Q: What does r²SCAN+D3(BJ) give for uzonite (As4S5) (at 2 GPa)?
A: The longest As–neighbour distance in the first coordination sphere is 2.517 Å and the volume change is -9.353 %.

Task: estimate the rVV10 result for C8H4As2 (P21/c) (at 1.5 GPa).
Answer: longest As–neighbour distance in the first coordination sphere 1.728 Å and volume change -10.70 %